DFT results

| crystal | symmetry | system | method | remark | result |
|---|---|---|---|---|---|
| Pd8Bi2Se | Immm | - | r2SCAN | - | unscreened Drude plasma frequency ħω_p 3.68 eV; lowest of the three principal unscreened plasma energies 2.54 eV; plasmonic figure of merit −ε′/ε″ at 633 nm 0.28; solar absorptivity of the opaque material 41 %; daylight transmittance of a 10 nm film 29 %; width of the energy range where the principal components of Re ε differ in sign 0.00 eV |
| Sr2PdPuO6 | R-3, rhombohedral | - | r²SCAN shifted to the HSE06 gap | - | calculated absorption onset energy minus bandgap 0.01 eV; photon energy at which the direct absorption coefficient reaches 10 μm⁻¹ 2.10 eV; direct contribution to the absorption coefficient at 589 nm 11 per μm; theoretical maximum power conversion efficiency of a 0.5 μm thick solar cell from direct absorption 21.5 % |
| Zr2FeIr2CoAl2 | P-4m2, tetragonal | [001] axis strained uniaxially by +0.5% | PET-OMat-S (machine-learned potential) | - | ΔE vs. the undeformed cell 0.199 meV per atom; uniaxial stress (tension positive) 0.847 GPa |
| Ni2AuZn | P4/mmm, tetragonal | - | r2SCAN | - | logarithmic volume derivative of the magnetic moment 1.32; B 178 GPa |
| P21/c Ca3WO6(001) on I41/amd GdVO4(110) | - | - | r²SCAN+rVV10 with HSE06 band edges | 4f levels left out | valence band step from the substrate to the film 1.05 eV; conduction band step from the substrate to the film 1.21 eV |
| CaCuZn | Imm2, orthorhombic | - | r2SCAN | - | unscreened Drude plasma frequency ħω_p 4.91 eV; lowest of the three principal unscreened plasma energies 4.18 eV; position of the lowest plasmon resonance 11.47 eV; plasmonic figure of merit −ε′/ε″ at 633 nm 0.78; solar absorptivity of the opaque material 29 %; daylight transmittance of a 10 nm film 30 % |
| Bi3(Se2O5)(SeO3)3F | P21, monoclinic | - | r2SCAN | - | ⟨ħω_LO⟩ 47 meV |
| Cr2P3 | C2/m, monoclinic | - | r2SCAN | - | elastic constant C44 82.5 GPa; elastic constant C55 87.6 GPa; elastic constant C66 109 GPa; elastic constant C15 33.9 GPa; elastic constant C25 -18.7 GPa; elastic constant C35 6.3 GPa |
| monoclinic CaSi2O5 | - | - | revPBE+D3 | - | polycrystalline shear modulus G 63.3 GPa; isotropic Young's modulus 169 GPa; ν (polycrystalline) 0.332; elastic stiffness coefficient c11 259 GPa; elastic stiffness coefficient c12 83.5 GPa; elastic stiffness coefficient c13 87.4 GPa |
| Ir2Au5 | C2/m, monoclinic | - | r2SCAN | - | lowest Γ-point phonon frequency excluding acoustic modes (imaginary reported as negative) 54.85 1/cm |
| ordered Zr0.5Ti0.5Ag2 | P4/mmm, tetragonal | - | r2SCAN | - | total magnetic moment per atom 0.0 μ_B/atom |
| Ag2BiSbSe4 | Imma | Sn on Sb's site, in the growth that favours it most | r²SCAN with HSE06 band edges | - | formation energy with the Fermi level at midgap 0.08 eV |